Computed values

When Pca21 HfO2(100) on Fm-3m TaN(100) is calculated with r2SCAN+rVV10 (remark: this method missed its lab check), the electronic permittivity of the film along the normal is 4.64.